First-principles data

Crystal & Symmetry & System & Functional & Remark & Result \\
\hline
LaPt$_{2}$CuGa$_{2}$ & Cmmm, #65 & - & DFT (r2SCAN) & - & states at Fermi level with spin-orbit coupling 0.50 per eV per atom \\
ScIn$_{3}$S$_{6}$ & R3, #146 & - & DFT (r2SCAN) & - & hydrostatic bulk modulus 84.2 GPa \\
PdAu$_{4}$InSn$_{2}$ & Pm, #6 & Sb-on-Sn substitution (next to 6 Au, 2 In and 2 Pd), 1 in 8 & DFT-PBEsol & - & density of states within about 0.4 eV of the Fermi level 0.348 states/eV per atom \\
Ca$_{4}$GeSe$_{5}$ & I4, #79 & - & r2SCAN+rVV10 and r2SCAN & - & largest shear thickness coupling k2 3.1 %; largest clamped film e31f 0.55 C/m²; largest harvesting figure 1.2 GPa \\
Au$_{3}$Zn & Cmmm, #65 & on the lattice of Au3Ag & r2SCAN+D3(BJ)-ATM+SOC & - & density of states within about 0.2 eV of the Fermi level 0.271 states/eV per atom \\
Pd8Ga2Te & C2/m & - & DFT (r2SCAN) & - & unscreened plasma energy of free electrons 4.54 eV; least unscreened plasma energy over polarisations 3.72 eV; plasmonic quality −ε1/ε2 at 633 nm 0.20; sunlight absorbed by an opaque piece 39 %; daylight through a 10 nm film 28 %; width of hyperbolic range 0.00 eV \\
ScV2Al4 & I4/mmm & - & DFT (r2SCAN) & - & resistivity times mean free path along worst axis 49.8 ×10⁻¹⁶ Ω m² \\
KHoSiS$_{4}$ & P2$_{1}$, #4 & - & DFT (r2SCAN) & - & energy of formation -1.65 eV per atom \\
LiSc3Ru2 & P4/mmm & - & DFT (r2SCAN) & - & unscreened plasma energy of free electrons 4.47 eV; least unscreened plasma energy over polarisations 3.95 eV; lowest plasmon 11.85 eV; plasmonic quality −ε1/ε2 at 633 nm 0.01; sunlight absorbed by an opaque piece 46 %; daylight through a 10 nm film 33 % \\
MgZrIrCo & F$\bar{4}$3m, #216 & - & HSE12 & - & calculated band gap 0.00 eV \\
TiTa$_{2}$Co$_{9}$ & P4/mmm, #123 & - & DFT (r2SCAN) & - & net moment 0.54 μB per atom \\
CoPt$_{2}$Cu & - & film with its surfaces parallel to the (110) planes, about 8 Å thick & DFT (LDA) & - & calculated band gap 0.00 eV \\
Sc8Si3Te4Se & R-3m & - & DFT (r2SCAN) & - & electrons per atom (filled shells, Te 5p) 4.7; band centre from the Fermi level (filled shells, Te 5p) -3.84 eV; electrons per atom (filled shells, Se 4p) 4.8; band centre from the Fermi level (filled shells, Se 4p) -4.82 eV \\
SnRuSbO$_{6}$ & P4$_{2}$nm, #102 & - & DFT (r2SCAN) & - & Curie Weiss temperature -1.8 K \\
Er$_{4}$Zr$_{3}$O$_{12}$ & P$\bar{1}$, #2 & vacancy on the Er sublattice & the study of a defect in HSE06 (with r2SCAN's lattice and size correction) & 4f levels left out & defect's acceptor level by HSE06, above the valence-band top 1.62 eV; defect's deepest level by HSE06, from the nearer band edge 1.62 eV \\
La4NiPt3Si4 & C2 & at 1 GPa & DFT (r2SCAN) & - & volume 21.6 Å³ per atom \\